Computed values

crystal	space group	system	theory	result
triclinic Ca2Ag5F12	#2	-	DFT (r2SCAN)	E_hull 67 meV per atom; atomization energy per atom 3.69 eV per atom; mass per unit volume 5.21 g cm⁻³
monoclinic TiMo3S7Se	#6	As(S) center (site 6 of 7), on 1 of 28 sublattice sites	r²SCAN+D3(BJ)	energy of substitution 2.3 eV